r²SCAN, harmonic, at constant volume gives Nd4 Se3 Zn1 (I4/mmm, #139) (element: Zn) a constant-volume heat capacity at 298 K (r2SCAN, harmonic approximation) of 192.8 J/(mol K).
r²SCAN, harmonic, at constant volume predicts that Bi1 Li1 S2 (R-3m, #166) has a constant-volume heat capacity at 298 K (r2SCAN, harmonic approximation) of 94.4 J/(mol K).
r²SCAN, harmonic, at constant volume predicts that Cu6Zn2Al (Immm) has a constant-volume heat capacity at 298 K (r2SCAN, harmonic approximation) of 211.5 J/(mol K).
r²SCAN, harmonic, at constant volume gives B2 Fe1 V2 (P4/mbm, #127) a constant-volume heat capacity at 298 K (r2SCAN, harmonic approximation) of 90.5 J/(mol K).